Computed values

lanthanum scandium aluminum oxide (LaScAl₂O₆) (space group #155) was studied in SevenNet-l3i5 (machine-learned potential), where its minimum optical phonon frequency ω_min at the Γ point (imaginary modes negative) equals -198.0 cm-1. Within PBEsol, Hf₄NbZn₅ intermetallic (space group #123) is found to have a minimum optical phonon frequency ω_min at the Γ point (imaginary modes negative) of 54.52 cm-1.